Hf6NbIr5 [No. 65] / DFT-r2SCAN / ΔHf: -0.9 eV/atom
InTa3N6 [No. 33] / DFT-r2SCAN / ΔHf: -0.9 eV/atom
Ti3Ru4Ga [No. 166] / DFT-r2SCAN / ΔHf: -0.8 eV/atom
Cu9Ni2Au [P4/mmm] / DFT-PBEsol / ΔHf: 0.0 eV/atom
Hf3CoSi3 [No. 12] / DFT-r2SCAN / ΔHf: -0.8 eV/atom
HfTiZr2S6Se2 [No. 8] / rVV10 / ΔHf: -1.5 eV/atom
Rb3NaRu2O8 [No. 164] / DFT-r2SCAN / ΔHf: -1.5 eV/atom
Ta2Ge [No. 140] / DFT-r2SCAN / ΔHf: -0.3 eV/atom